{"formula": "3C-SrIrO₃", "case": "300 K", "xc": "r²SCAN", "intragrain lattice thermal conductivity along a for a grain size of 100 nm [W/(m K)]": 2.9, "b-axis lattice thermal conductivity of a single 100 nm grain [W/(m K)]": 3.1, "intragranular κ_lat along the c axis (grain size 100 nm) [W/(m K)]": 2.9}
{"formula": "Sr2NiRhSn4", "sg": "Amm2", "xc": "r²SCAN", "reflectance at a wavelength of 450 nm [%]": 45, "reflectance at a wavelength of 550 nm [%]": 41, "reflectance at a wavelength of 633 nm [%]": 42, "reflectance at a wavelength of 650 nm [%]": 42}